DFT-r2SCAN predicts that KNaMg2Si4O10F2 (C2/m) has a static dielectric constant of 6.2.

r2SCAN+rVV10 predicts that the (101̄) facet of Fe₃CrC₂O₄F₁₂ (Cm, No. 8) (remark: may be polar) has a surface energy of 0.62 J/m2.

rVV10 predicts that IBr₃ (P1̄, No. 2) (at a pressure of 3 GPa) has a volume of 30.4 Å³/atom.

DFT-PBEsol gives MgPb₂SnSe₄ (P2/m, No. 10) a formation energy of -0.66 eV/atom.

DFT-HSE06 predicts that Yb₂P₂O₇ (C2/m, No. 12) has a calculated least direct gap of 2.37 eV, a calculated band gap with spin-orbit coupling of 1.74 eV and a calculated least direct gap with spin-orbit coupling of 1.74 eV.

DFT-r2SCAN predicts that RaLuSi₄N₇ (P6₃mc, No. 186) has a r2SCAN gap without the coupling of 3.53 eV.

DFT-r2SCAN gives PdPbF₆ (R3̄, No. 148) (+1% (0001) biaxial strain) a lowest optical phonon at the zone centre (negative if imaginary) of 87.92 cm⁻¹, a mean electronic relative permittivity of 3.491 and a long-wavelength refractive index (mean over directions) of 1.869.

DFT-r2SCAN gives MgCr₆P₄ (P6̄m2, No. 187) a shear modulus of 74.2 GPa, a Young's modulus of 179 GPa, a Poisson ratio of 0.21, a density of 5.01 g/cm³, a hydrostatic bulk modulus of 102 GPa and a universal anisotropy index of 0.01.

DFT-r2SCAN predicts that YPdAs (Pnma, No. 62) has a vibrational free energy (50 K) of 25 meV/atom, a vibrational free energy (100 K) of 20 meV/atom, a vibrational free energy (200 K) of -2 meV/atom, a vibrational free energy (298 K) of -36 meV/atom, a vibrational free energy (600 K) of -183 meV/atom and a vibrational free energy (1000 K) of -438 meV/atom.

HSE06 + SOC predicts that the ZnSe/ZnSe₁₋ₓTeₓ (x = 0.25) heterojunction, pseudomorphic on GaAs(001) has an electron barrier from the first layer into the second of 0.071 eV, a hole barrier from the first layer into the second of -0.457 eV, a calculated first layer's gap of 2.318 eV and a calculated second layer's gap of 1.932 eV.

DFT-PBEsol gives BaCaHf₂O₆ (P4/mmm, No. 123) a formation energy of -3.43 eV/atom.

DFT-r2SCAN predicts that Ir₂CuGa₂ (P4/mbm, No. 127) has an absorption of a small sphere in water (400 to 700 nm) of 18 μm²/μm³ and an absorption of a small sphere in water (700 to 1350 nm) of 5.4 μm²/μm³.